DFT results

| Crystal | Space group | Functional | Remark | Formation energy [eV per atom] | measured |
|---|---|---|---|---|---|
| trigonal ordered In₀.₄Ga₀.₆N | P3m1 | r²SCAN | - | -0.4 | - |
| monoclinic BiGa₂AlO₆ | C2/c | r²SCAN | - | -2.1 | - |
| monoclinic V₄Pd₄AgAu₃ | C2 | GGA-PBEsol | doubtful | -0.2 | - |
| AlRuVO5 | P21/c | r2SCAN+U | - | -2.3 | - |
| orthorhombic TiSn₉O₂₀ | Cmmm | r²SCAN | - | -2.0 | - |
| hexagonal tantalum carbide | P6₃/mmc | r2SCAN+rVV10 | - | -0.7 | TaC (Fm-3m): formation enthalpy -35 kcal/mol, or -0.759 eV/atom (298 K) |
| orthorhombic Ta₂MoTc₂ | Cmmm | r²SCAN | - | -0.4 | - |
| tetragonal SrMg₈Al₄ | I4/mmm | r²SCAN | - | -0.1 | - |
| tetragonal ZrTaV₂Ge₂ | P4mm | r²SCAN | - | -0.6 | - |
| rhombohedral Li₃Mg₅PbSb₃ | R3m | r2SCAN+rVV10 | - | -0.5 | - |
| GeSbSe3 | R-3 | r2SCAN+rVV10 | - | -0.3 | - |
| paraelectric antimony sulfoiodide | - | r2SCAN, corrected for spin-orbit coupling | - | -0.4 | SbSI (phase not stated): formation enthalpy -25.4 kcal/mol (vapour pressure measurement) |
| hexagonal Lu₂Ni₁₂P₇ | P-6 | r²SCAN | - | -0.8 | - |
| orthorhombic Y₂CuO₄ | Cmce | r2SCAN+U | - | -3.0 | - |
| monoclinic CsHgBrICl | P2₁/m | r²SCAN | - | -1.3 | - |
| orthorhombic CaScNi₁₀ | Pmmm | r²SCAN | - | -0.2 | - |
| tetragonal Y₂MgSi₂ | P4/mbm | r²SCAN | - | -0.8 | - |
| Pb4SSe2Te | P4/mmm | HSE | doubtful: it includes the strain energy of another functional's geometry | -0.5 | - |
| tetragonal FrNaPo | P4/nmm | r2SCAN+rVV10 | - | -1.1 | - |
| monoclinic Cu₃MnO₆ | P2₁/c | r2SCAN+U | - | -1.0 | - |
| rhombohedral ordered W₀.₅Mo₀.₅O₃ | R3m | HSE | - | -2.0 | - |
| cubic ordered Cs₀.₅Rb₀.₅Cd₀.₅Zn₀.₅F₃ | F-43m | AM05 | - | -2.5 | - |
| hexagonal SrAgAs | P6₃/mmc | GGA-PBEsol | - | -0.8 | - |
| Ni2CuAl3 | Cmmm | GGA-PBEsol | - | -0.5 | - |
| cubic BaAg₄Cu₃F₁₂ | Im-3 | r2SCAN+U | - | -1.9 | - |
| tetragonal Zr₅Pt₃ | P-4m2 | r²SCAN | - | -0.8 | - |
| rhombohedral K₅CuSb₂ | R-3m | PET-OMat-S (machine-learned potential) | - | -0.4 | - |
| Sr2HfPtO6 | C2/m | r2SCAN+D3(BJ)-ATM | - | -2.7 | - |
| rhombohedral Tl₂UOs₃O₁₂ | R-3m | r²SCAN | - | -1.6 | - |
| SrLa2In3 | P4/mmm | r²SCAN | - | -0.6 | - |
| rhombohedral Mg₂Pb₅S₅Se₂ | R3m | HSE | doubtful: it includes the strain energy of another functional's geometry | -0.8 | - |
| B2 ScAl | Pm-3m | r2SCANh | - | -0.5 | - |